At the r2SCAN level, cubic Na<sub>3</sub>BiO<sub>3</sub> (#217) shows an energy separation between the two highest valence bands of 0.00 eV.

At the r2SCAN level, orthorhombic Ba(OH)F (#31) shows an energy separation between the two highest valence bands of 0.00 eV.

At the r2SCAN+rVV10 level, monoclinic Tl<sub>2</sub>LaBiSe<sub>4</sub> (#10) shows an energy separation between the two highest valence bands of 1.00 eV.

According to r2SCAN, tetragonal Ba<sub>2</sub>CdS<sub>2</sub>F<sub>2</sub> (#115) has an energy separation between the two highest valence bands of 0.00 eV.

At the r2SCAN level, CaAgBiF₆ (P4₂nm, tetragonal) shows an energy separation between the two highest valence bands of 0.00 eV.

According to r2SCAN+rVV10, monoclinic Al<sub>2</sub>S<sub>2</sub>IBr (#8) has an energy separation between the two highest valence bands of 0.98 eV.

According to r2SCAN, Rb3Er(PO4)2 (P-3m1) has an energy separation between the two highest valence bands of 0.00 eV.

At the r2SCAN level, monoclinic K<sub>3</sub>SnF<sub>7</sub> (#8) shows an energy separation between the two highest valence bands of 0.42 eV.

At the r2SCAN+rVV10 level, Na2SrCl4 (Cmcm) shows an energy separation between the two highest valence bands of 0.05 eV.

At the r2SCAN+rVV10 level, tetragonal gallium(I) iodide (#139) shows an energy separation between the two highest valence bands of 1.01 eV.

According to r2SCAN+rVV10, cubic CsGeBr3 (Pm-3m) has an energy separation between the two highest valence bands of 2.25 eV.

At the r2SCAN+rVV10 level, monoclinic C<sub>13</sub>H<sub>12</sub>O<sub>2</sub>S<sub>2</sub> (#4) shows an energy separation between the two highest valence bands of 0.00 eV.

At the r2SCAN level, Bi2SiO5 (Pnma) shows an energy separation between the two highest valence bands of 0.00 eV.

According to r2SCAN, monoclinic BaP<sub>2</sub>TeO<sub>8</sub> (#12) has an energy separation between the two highest valence bands of 1.13 eV.

According to r2SCAN, trigonal RaMgPH (#156) has an energy separation between the two highest valence bands of 0.07 eV.

At the r2SCAN+rVV10 level, triclinic C<sub>14</sub>H<sub>28</sub>Li<sub>4</sub>O<sub>20</sub> (#2) shows an energy separation between the two highest valence bands of 0.60 eV.

According to r2SCAN, trigonal SrMgOsO<sub>6</sub> (#149) has an energy separation between the two highest valence bands of 0.03 eV.

According to r2SCAN, orthorhombic AgBiZrS<sub>4</sub> (#74) has an energy separation between the two highest valence bands of 0.05 eV.

At the r2SCAN level, trigonal Cs<sub>3</sub>AgCr<sub>2</sub>O<sub>8</sub> (#164) shows an energy separation between the two highest valence bands of 0.00 eV.

According to r2SCAN+rVV10, monoclinic KSr<sub>2</sub>AcSe<sub>4</sub> (#10) has an energy separation between the two highest valence bands of 0.00 eV.

At the r2SCAN level, PbGe(PO4)2 (C2/c) shows an energy separation between the two highest valence bands of 0.17 eV.

At the r2SCAN+rVV10 level, NbF5 (Pnma) shows an energy separation between the two highest valence bands of 0.00 eV.

According to r2SCAN, orthorhombic RbKBeH<sub>4</sub> (#63) has an energy separation between the two highest valence bands of 0.14 eV.

At the r2SCAN level, triclinic Li<sub>2</sub>Ca<sub>4</sub>Si<sub>4</sub>O<sub>13</sub> (#2) shows an energy separation between the two highest valence bands of 0.00 eV.

At the r2SCAN+rVV10 level, rhombohedral Rb<sub>2</sub>ZnGeCl<sub>6</sub> (#148) shows an energy separation between the two highest valence bands of 1.37 eV.

At the r2SCAN+rVV10 level, K2Sn2S5 (C2/c) shows an energy separation between the two highest valence bands of 0.13 eV.

At the r2SCAN+rVV10 level, C6H9ClN2O2 (C2/c) shows an energy separation between the two highest valence bands of 0.00 eV.

According to r2SCAN+rVV10, orthorhombic ZnRu(NH<sub>3</sub>)<sub>4</sub>(NO)(OH)Cl<sub>4</sub> (#36) has an energy separation between the two highest valence bands of 0.00 eV.

At the r2SCAN level, PbTiO3 (P21/c) shows an energy separation between the two highest valence bands of 0.00 eV.

At the r2SCAN+rVV10 level, YScSe3 (C2/m) shows an energy separation between the two highest valence bands of 0.14 eV.

According to r2SCAN+rVV10, monoclinic BaC<sub>2</sub>O<sub>4</sub>·2H<sub>2</sub>O (#14) has an energy separation between the two highest valence bands of 0.00 eV.

At the r2SCAN level, orthorhombic tungstia (#19) shows an energy separation between the two highest valence bands of 0.00 eV.